DFT results

When Ba4Ta2O9 (P63/m) is calculated with DFT (r2SCAN), the unit cell volume (30 atoms) is 531.9 Å³.
When FeB-type thorium monosilicide is calculated with BLYP, the cell volume is 207.6 Å³ and the number of atoms in the cell is 8.